First-principles data

LiTlSO4 (space group No. 173) by r2SCAN+rVV10 => volume of the unit cell 205.4 Å³, number of atoms in the cell 14, volume per atom 14.67 Å³
SrMg2Sb2 (space group I4/mmm) by PBEsol+D3(BJ) => volume of the unit cell (Z = 2) 269.6 Å³
YFeNi4 (space group No. 187) by r2SCAN meta-GGA => cell volume V (Z = 1) 81.96 Å³
Co5Pt13Sn2 (space group Cmmm) by DFT (PBE) => volume of the unit cell (40 atoms) 606.4 Å³
SbAl3BAs5 (space group No. 160) by PET-OMat-S (machine-learned potential) => cell volume (hexagonal axes) 699.5 Å³, number of formula units Z 3
BeRuSi (space group I4mm) by SevenNet-l3i5+D3(BJ) (machine-learned potential) => unit cell volume (6 atoms) 65.50 Å³
Mg8Pt2Au (space group No. 71) by r2SCAN meta-GGA => volume of the unit cell (Z = 2) 406.1 Å³
CaZnOSe (space group No. 29) by r2SCAN meta-GGA => unit cell volume 316.8 Å³, number of formula units Z 4